Calculated properties

Q: What does HSE06+SOC give for holes in SrBiS2F (space group P4/nmm)?
A: The maximum S²σ/τ at 300 K is 16 ×10¹⁰ W/(m K² s), the maximum S²σ/τ at 600 K is 24 ×10¹⁰ W/(m K² s) and the maximum S²σ/τ at 900 K is 34 ×10¹⁰ W/(m K² s).

Task: estimate the DFT (r2SCAN) result for Au$_{2}$ZnGa$_{8}$ (space group C2/m, monoclinic).
Answer: plasma frequency ω$_{p}$ 5.68 eV, root-mean-square Fermi velocity 8.76 ×10⁵ m/s, λ × ρ$_{0}$ 14.2 ×10⁻¹⁶ Ω m², minimum plasma energy ħω_p 5.06 eV, ω$_{p}$,max 6.26 eV and ρλ product along the best axis 11.7 ×10⁻¹⁶ Ω m²